- monoclinic Ba3LaCuAs4 (space group P2_1/c): r2SCAN cell volume 2304 Å³, number of formula units Z 8
- GdY2Zn6Al6 (space group Fmmm): HSE06 cell volume V (Z = 4) 1115 Å³
- Mg2SnPbS2Se2 (space group Cm): r2SCAN+rVV10+SOC unit cell volume 365.1 Å³, number of formula units Z 2
- hexagonal Ta3MoN4 (space group P-6m2): PET-OMAD-S (machine-learned potential) cell volume (8 atoms) 83.61 Å³
- trigonal La6YTh (space group P3m1): r2SCAN cell volume V 287.8 Å³, number of atoms in the cell 8
- rhombohedral Mg5Ag (space group R-3m): r2SCAN unit cell volume (hexagonal axes, Z = 6) 768.6 Å³, volume per atom 21.35 Å³
- Cr3Si-type Nb3Pt: HSE06 conventional cell volume (8 atoms) 136.2 Å³, volume per atom 17.03 Å³
- monoclinic VSnTeS2Se (space group Cm): r2SCAN+rVV10 unit-cell volume (24 atoms) 571.5 Å³, volume per atom 23.81 Å³
- rock-salt GeTe: HSE06 volume of the conventional unit cell (Z = 4) 211.1 Å³
- hexagonal HfZrN2 (space group P-6m2): PBE unit cell volume 47.67 Å³, number of formula units Z 1, volume per atom 11.92 Å³
- hexagonal ScCu2Al3 (space group P6/mmm): r2SCAN+SOC unit-cell volume (Z = 1) 93.48 Å³
- trigonal KTlZn2P2 (space group P-3m1): SevenNet-l3i5 (machine-learned potential) cell volume V (6 atoms) 144.6 Å³, volume per atom 24.11 Å³
- Ba2SrAg12 (space group Fmmm): r2SCAN unit cell volume 1466 Å³, number of atoms in the cell 60
- Bi2In3O8 (space group C2/m): r2SCAN cell volume (Z = 2) 378.6 Å³
- C14H14I2N2OZn (space group P-1): HSE06+D3 unit cell volume 859.8 Å³, number of atoms in the cell 68
- Tl2MnSb2Se6 (space group C2/m): r2SCAN+rVV10 unit cell volume (Z = 2) 601.3 Å³
- monoclinic ScGa2Al3N6 (space group Cm): PET-MAD-S 1.6 (machine-learned potential) volume of the unit cell (Z = 2) 272.9 Å³
- RhCuAl2 (space group P4/mmm): LDA unit cell volume (Z = 1) 51.05 Å³, volume per atom 12.76 Å³
- cubic Ta2NbIr (space group Fm-3m): r2SCAN cell volume 266.2 Å³, number of atoms in the cell 16, volume per atom 16.64 Å³
- ZrSSe (space group P3m1): LDA cell volume V 66.66 Å³, number of formula units Z 1
- rhombohedral C3GeSi6 (space group R3m): GFN1-xTB (tight binding) volume of the unit cell (hexagonal axes, Z = 3) 465.6 Å³
- triclinic Li3Cu3P2S8 (space group P1): PBEsol volume of the conventional unit cell 286.2 Å³, number of atoms in the cell 16
- Li5TeI3 (space group P-3m1): r2SCAN+rVV10 unit cell volume 517.0 Å³, number of formula units Z 2
- tetragonal Hf3TiPd2 (space group P4mm): PBEsol volume of the unit cell 108.1 Å³, number of atoms in the cell 6